compound	space group	theory	remark	result
Bi2NiHfO6	P2_1/c, monoclinic	r²SCAN+U+rVV10	-	cell volume V (20 atoms) 254.4 Å³
Sr2CaMg	I4/mmm, tetragonal	r2SCAN	-	cell volume V (16 atoms) 697.3 Å³
magnesium indium sulfide	Pnma, orthorhombic	r²SCAN+rVV10	-	cell volume V 621.3 Å³; number of formula units Z 4; volume per atom 22.19 Å³
YbPtSi	Pnma, orthorhombic	r2SCAN	-	cell volume V 218.6 Å³; number of formula units Z 4
Tl3CeSb2Te6	C2/m	r²SCAN+rVV10	-	cell volume V (Z = 2) 830.4 Å³; volume per atom 34.60 Å³
In2AuSb3	P-3m1	PBE	-	cell volume V (6 atoms) 165.4 Å³
ErY3Cu4Ge4	Pm, monoclinic	r²SCAN+rVV10	-	cell volume V 223.3 Å³; number of formula units Z 1
MnO	P63mc	r2SCAN	-	cell volume V (Z = 4) 108.8 Å³
trigonal Se	P3121	LDA	doubtful: it relaxed to a cell whose proportions differ from the given one's by over 8%	cell volume V 68.35 Å³; number of atoms in the cell 3
Hf4CrAlN2	P-6m2, hexagonal	PBEsol	doubtful	cell volume V 118.9 Å³; number of atoms in the cell 8
BaAu2	P6/mmm, hexagonal	r2SCAN	-	cell volume V (3 atoms) 85.22 Å³
TiAg3Se4	P-43m, cubic	MACE-MPA-0 (machine-learned potential)	-	cell volume V 248.3 Å³; number of atoms in the cell 8
cubic PbTiO3	Pm-3m	PBEsol	-	cell volume V (5 atoms) 60.16 Å³
wolframite indium niobate	-	r2SCAN	-	cell volume V (12 atoms) 145.5 Å³
Ca3GeBr2	Immm	r²SCAN+rVV10	-	cell volume V 341.6 Å³; number of formula units Z 2; volume per atom 28.47 Å³
Ti2NbMoN4	P-6m2, hexagonal	r2SCAN	-	cell volume V (Z = 1) 80.66 Å³